Calculated properties

| formula | symmetry | functional | result |
|---|---|---|---|
| LiCrSe2 | I41/amd | DFT (PBE) | cell volume (16 atoms) 301.4 Å³ |
| gupeiite (Fe$_3$Si) | - | PET-OMat-S (machine-learned potential) | unit cell volume 173.7 Å³; number of formula units Z 4 |
| Mo2 N3 Ta1 | No. 38 | PET-OMAD-S (machine-learned potential) | volume of the conventional unit cell (12 atoms) 121.8 Å³ |
| C4 Hf3 Mg1 | No. 221 | SCAN | cell volume V 97.93 Å³; number of formula units Z 1 |